Computed values

CaPbTi2O6 (Pmc21) was studied in DFT (r2SCAN), where its conventional cell volume (20 atoms) equals 237.4 Å³ and its volume per atom equals 11.87 Å³.

trigonal Mo₂NbHfN₄ (P3m1, #156) was studied in SevenNet-l3i5 (machine-learned potential), where its conventional cell volume (8 atoms) equals 85.53 Å³ and its volume per atom equals 10.69 Å³.

CrTiN2 (Pmm2) was studied in DFT (PBE), where its conventional cell volume equals 35.32 Å³ and its number of formula units Z equals 1.

tetragonal Cu₄PdSr₂Ge₃ (P-4m2, #115) was studied in DFT (r2SCAN), where its conventional cell volume (10 atoms) equals 183.2 Å³.

MgCd3 (Pm-3m) was studied in PET-OMAD-S (machine-learned potential), where its conventional cell volume equals 82.57 Å³ and its number of atoms in the cell equals 4.

Within DFT (PBEsol), cubic W₅Ti₃ (Im-3m, #229) is found to have a conventional cell volume (Z = 2) of 247.9 Å³ and a volume per atom of 15.49 Å³.

tetragonal TiZrBa₂O₆ (P4/mmm, #123) was studied in rigid-ion Morse (force field), where its conventional cell volume equals 138.5 Å³ and its number of formula units Z equals 1.

Within MACE-MPA-0 (machine-learned potential), Zr2Ti2S7Se (Cm) is found to have a conventional cell volume of 539.1 Å³ and a number of atoms in the cell of 24.

GeSiC (Imm2) was studied in DFT (PBEsol), where its conventional cell volume (12 atoms) equals 169.6 Å³.

Within r2SCAN+rVV10, monoclinic RhPdSe₂Br₂ (C2/m, #12) is found to have a conventional cell volume (24 atoms) of 560.2 Å³ and a volume per atom of 23.34 Å³.

Within r2SCAN+rVV10, monoclinic GaBi₂Se₄Cl (C2/m, #12) is found to have a conventional cell volume (Z = 2) of 402.1 Å³ and a volume per atom of 25.13 Å³.

Within DFT (r2SCAN), GdCuAs2 (I4/mmm) is found to have a conventional cell volume of 304.8 Å³ and a number of formula units Z of 4.

Within DFT (r2SCAN), Hf4NiCuSb2 (Pm) is found to have a conventional cell volume (Z = 1) of 155.1 Å³ and a volume per atom of 19.39 Å³.

Within DFT (LDA), rhombohedral SnMgP₂ (R3m, #160) is found to have a conventional cell volume (hexagonal axes, Z = 3) of 292.1 Å³.

rock salt germanium monoselenide (Fm-3m, #225) was studied in DFT (r2SCAN), where its conventional cell volume equals 177.4 Å³ and its number of formula units Z equals 4.

cubic Y₃LaO₆ (Ia-3, #206) was studied in hybrid DFT (HSE06), where its conventional cell volume (Z = 8) equals 1252 Å³ and its volume per atom equals 15.65 Å³.